Computed values

tetragonal Nb3Rh (P4/mmm, no. 123); r²SCAN; total spin moment: 0.00 μB/formula unit
orthorhombic MgCu3O4 (Cmmm, no. 65); GGA-PBEsol (remark: another spin order may be lower); total magnetic moment: 1.24 μB/formula unit
Fe3Ga (Cmcm); GGA-PBEsol (remark: another spin order may be lower); net moment per formula unit: 6.46 μB
hexagonal La3CuSnS7 (P6_3, no. 173); r²SCAN; net moment: 0.00 μB/formula unit